Computed values

Ta2VFe3 (R-3m) was studied in r2SCAN (remark: doubtful; other calculations of this phase find no net moment), where its magnetic moment per formula unit equals 5.51 μB.
Within PBE, RuIr2NbO8 (Cmm2) (remark: another spin order may be lower) is found to have a magnetic moment per formula unit of 0.58 μB.
Within r2SCAN, Y15RuO16(O2)8 (Cm) (remark: the magnetic order is undecided) is found to have a magnetic moment per formula unit of 5.00 μB.
Within LDA, B2 cobalt monosilicide is found to have a magnetic moment per formula unit of 0.54 μB.
Ba3Mn4Hg2As4 (P-3m1) was studied in r2SCAN, where its magnetic moment per formula unit equals 0.00 μB.
Within r2SCAN+rVV10, Sc2ZrAs2Se2 (R-3m) is found to have a magnetic moment per formula unit of 0.00 μB.
TiVRhGa (F-43m) was studied in HISS, where its magnetic moment per formula unit equals 3.0 μB.
KIBr2Cl2 (P21/m) was studied in r2SCAN+rVV10, where its magnetic moment per formula unit equals 0.00 μB.